According to r2SCAN+rVV10, neutral C$_{i}$ in Hf$_{3}$Ta$_{2}$NbC$_{6}$ [P$\bar{1}$] (24-atom cell, from the pure elements) has a formation energy of 4.74 eV.
According to r2SCAN+rVV10, Ba$_{5}$SnS$_{6}$ [C2/m] has a 46 component of the elastic stiffness tensor in Voigt notation of 13.5 GPa.
According to BEEF-vdW, L12 PtPd3 [Pm-3m] (remark: without LO-TO splitting) has an ω$_{max}$(Γ) of 202 cm⁻¹.
At the DFT (r2SCAN) level, Ba$_{2}$Pd$_{5}$Ga$_{3}$ [Ibam] shows a ρλ product along the least favorable axis of 39.4 ×10⁻¹⁶ Ω m².
At the r2SCAN+rVV10 level, trigonal Ti2SSeTe2 [No. 156] shows a B$_{0}$ of 32 GPa.
According to DFT (r2SCAN), YHfCo$_{4}$ [F$\bar{4}$3m] has a density of states at the Fermi energy including spin-orbit interaction of 0.79 per eV per atom and a cohesion energy calculated with SO coupling of 4.90 eV/atom.
At the HISS level, the (001) facet of Rb$_{4}$KF$_{5}$ [I4/m] (11.1 Å film) shows a calculated electronic band gap of 7.56 eV.
According to AMSET without the carriers' screening of phonons (r2SCAN's bands fitted to HSE06's, with spin-orbit coupling), Ba$_{9}$Nb$_{2}$O(CN$_{2}$)N$_{8}$ [P$\bar{1}$] has an AMSET-calculated hole mobility μ$_{h}$ at 900 K of 0.0 cm2/V·s, an AMSET power factor S²σ at optimal hole doping at 900 K of 0.3 μW/(cm K²), a S (AMSET, p = 10¹⁹ cm⁻³, T = 900 K) of 599 uV/K, a peak p-type ZT at 900 K with an assumed lattice thermal conductivity of 0.02, a hole drift mobility along the second-best axis at T = 900 K from AMSET of 0.0 cm2/V·s and a 1/τ$_{POP}$ (holes, pure crystal, 900 K) of 732.1 per ps.
According to DFT (r2SCAN), Ni$_{2}$ZrSi [P6$_{3}$/mmc] has a ρλ product along the least favorable axis of 29.3 ×10⁻¹⁶ Ω m² and a spin polarization of the current of 18 %.
At the DFT (PBEsol) level, In$_{2}$SnBi$_{2}$ [C2/m] shows a lowest Γ-point phonon frequency excluding acoustic modes (imaginary reported as negative) of 21.32 cm⁻¹.
According to DFT (r2SCAN), YSc2MgGa4 [R-3m] has a ρλ product along the least favorable axis of 16.3 ×10⁻¹⁶ Ω m².
According to DFT (r2SCAN), La3Pt4Al7 [C2/m] has a bare intraband plasma frequency ħω_p of 3.00 eV, a minimum unscreened plasma energy over polarizations of 2.32 eV, a lowest plasmon frequency of 14.55 eV, a LSPR quality factor −ε′/ε″ (λ = 633 nm) of 0.39, a total solar absorptance of an opaque surface of 38 % and a visible light transmittance of a 10 nm film of 26 %.
According to DFT (PBEsol), AgCNS [C2/c] has a lowest Γ-point phonon frequency excluding acoustic modes (imaginary reported as negative) of 29.20 cm⁻¹, an average high-frequency dielectric constant of 5.065 and a n$_{avg}$ (long-wavelength limit, mean over directions) of 2.251.
According to GW (G0W0@r2SCAN), Ruddlesden–Popper NaNdTiO$_{4}$ [P4/nmm] has a quasiparticle residue at the top of the valence band of 0.76 and a quasiparticle weight at the conduction band minimum of 0.76.
At the DFT (r2SCAN) level, LaIr$_{4}$In$_{2}$Ge$_{4}$ [I$\bar{4}$2m] shows a ρλ product along the least favorable axis of 75.1 ×10⁻¹⁶ Ω m².
According to DFT (r2SCAN), TiFeRh2 [P4/mmm] has a ρλ product along the least favorable axis of 14.5 ×10⁻¹⁶ Ω m².
At the r2SCAN+rVV10 with HSE06 band edges level, ZrNi$_{3}$(10$\bar{1}$0) [P6$_{3}$/mmc] on top of GeS(100) [Pnma] (remark: this method failed a lab check: a barrier's change between two metals on one substrate) shows a Schottky barrier to the conduction band of 0.75 eV and a Schottky barrier to the valence band of 0.94 eV.
According to hybrid DFT (HSE06), Mg2PdBi [P4/mmm] (remark: doubtful) has a mean Fermi velocity ⟨v$_{F}$⟩ of 9.121 10⁵ m/s.
According to r2SCAN+rVV10, Cs2AcPaS4 [P2/m] has a volume per atom of 32.0 Å^3/atom.
At the DFT (r2SCAN) level, V$_{5}$Pd [P4/mmm] (+1.6% biaxial strain in the (001) plane, other dimensions held) shows a near-Fermi-level density of states (DOS, window half-width ≈ 0.2 eV) of 1.053 states/eV per atom, a total energy per atom referenced to zero strain of 9.096 meV/atom and an average in-plane stress (σ$_{xx}$ + σ$_{yy}$)/2 (tensile > 0) of 6.706 GPa.
According to r2SCAN+rVV10, GaCrTe$_{3}$ [P2$_{1}$/m] has a NN Ga–Te separation of 2.56 Å and a NN Cr–Te separation of 2.74 Å.
At the r2SCAN+rVV10 level, La3As2S [Immm] shows a 44 component of the elastic stiffness tensor in Voigt notation of 30.3 GPa, a 55 component of the elastic stiffness tensor in Voigt notation of 77.6 GPa and a 66 component of the elastic stiffness tensor in Voigt notation of 31.3 GPa.
At the DFT (r2SCAN) level, Sr$_{4}$N$_{2}$ClF [R$\bar{3}$m] shows an in-plane (ab) hole effective mass of 6.9 m_e.
At the DFT (r2SCAN) level, Hf$_{3}$NiCu$_{2}$ [Cmmm] shows a size of the Cu NMR quadrupolar coupling C$_{Q}$ of 1.40 MHz and a highest pure quadrupole resonance frequency of copper of 0.748 MHz.